First-principles data

Task: estimate the HSE result for half-Heusler YNiSb.
Answer: calculated least direct gap 1.53 eV

Q: What does HSE give for otavite (CdCO3) (R-3c, #167)?
A: The calculated least direct gap is 5.60 eV, the density is 4.93 g/cm³ and the energy above competing phases is -208 meV/atom.
Measurements on it find a density of 5.0265 g/cm³ (otavite, X-ray).